Simulation summary

Crystal, Symmetry, System, Theory, "Eg (DMFT, paramagnetic) [eV]", "Maximum persistent local moment μ_loc (one Cartesian component, paramagnetic DMFT) [μB]", Largest instantaneous local magnetic moment along one axis from DMFT [μB]
MnB4O7, Pmn21, "double counting: following, bands: pbesol, kelvin: 600", "PBEsol+DMFT at 600 K, paramagnetic", 6.5, 4.91, 4.91